Computed values

BaClO4Tc (C2/m)
functional: HSE06
calculated least direct gap: 3.07 eV
calculated band gap with spin-orbit coupling: 2.90 eV

F7Fr3Hg2 (I4/mmm)
functional: HSE06
calculated least direct gap: 4.65 eV
calculated band gap with spin-orbit coupling: 2.89 eV
calculated least direct gap with spin-orbit coupling: 4.41 eV

C6H14N2O9 (C2/c)
functional: HSE06
calculated least direct gap: 5.33 eV
calculated band gap with spin-orbit coupling: 5.12 eV

Ba3Sb2Sn2 (C2/m)
functional: HSE06
calculated least direct gap: 0.18 eV
calculated band gap with spin-orbit coupling: 0.05 eV
calculated least direct gap with spin-orbit coupling: 0.05 eV

Ag2I3O11V (Pbca), on the r2SCAN+rVV10 structure
functional: PBE0
calculated least direct gap: 2.86 eV

HfSe6(P2Se6) (P1)
functional: r2SCAN+rVV10
calculated least direct gap: 1.57 eV

BTe (P6_3/mmc)
functional: HSE06+D3
calculated least direct gap: 3.02 eV
density: 5.89 g/cm³
energy above competing phases: 157 meV/atom

Ba4N4Ti (P-1)
functional: HSE06
calculated least direct gap: 1.69 eV
calculated band gap with spin-orbit coupling: 1.67 eV

Gd4S12Si3 (P2_1/c)
functional: r²SCAN
calculated least direct gap: 2.35 eV

CsBa2SiO4F (I4/mcm)
functional: HSE06
calculated least direct gap: 5.97 eV

CsKPdS2 (Imm2)
functional: HSE06
calculated least direct gap: 2.78 eV
calculated band gap with spin-orbit coupling: 2.15 eV

Fr4CuSi2O7 (P-1)
functional: HSE06
calculated least direct gap: 3.76 eV
calculated band gap with spin-orbit coupling: 3.70 eV

Mo3NaO8 (C2/m)
functional: HSE06
calculated least direct gap: 2.31 eV

AsGe2P3Zn2 (C2)
functional: HSE06
calculated least direct gap: 1.94 eV
density: 4.44 g/cm³
energy above competing phases: 4 meV/atom

Rb3NaMn2Br8 (P-3m1)
functional: HSE06
calculated least direct gap: 4.72 eV

CaGe4O9 (C2)
functional: GW (G0W0@r2SCAN)
calculated least direct gap: 6.11 eV
quasiparticle weight at valence top: 0.78
quasiparticle weight at conduction bottom: 0.85
calculated band gap with spin-orbit coupling: 6.11 eV
calculated least direct gap with spin-orbit coupling: 6.11 eV

KNaCuBr3 (P21/m)
functional: HSE06
calculated least direct gap: 3.69 eV
calculated band gap with spin-orbit coupling: 3.67 eV

rock salt CaPo
functional: HSE06+D3
calculated least direct gap: 2.69 eV
calculated band gap with spin-orbit coupling: 1.05 eV
density: 6.31 g/cm³
energy above competing phases: -442 meV/atom
measured: density 6.04 g/cm³ (halite type)

V(SeO3)2 (P21/c)
functional: HSE06
calculated least direct gap: 2.33 eV

InRb2ScTe4 (I-42m)
functional: HSE06
calculated least direct gap: 2.76 eV
calculated band gap with spin-orbit coupling: 2.58 eV
calculated least direct gap with spin-orbit coupling: 2.58 eV

BaS4Tb2 (Pnma)
functional: HSE06
remark: 4f levels left out
calculated least direct gap: 2.57 eV
calculated band gap with spin-orbit coupling: 2.55 eV

Am2O7Ra3 (I4/mmm)
functional: HSE06
calculated least direct gap: 1.83 eV

KAsOF4 (P21/c)
functional: r²SCAN
calculated least direct gap: 5.11 eV

BaGa4AmO8 (Imm2)
functional: HSE06
calculated least direct gap: 0.41 eV